With DFT (PBEsol), we obtain for Ti₂InC MAX phase a volume of the conventional unit cell of 117.3 Å³, a number of atoms in the cell of 8 and a volume per atom of 14.67 Å³.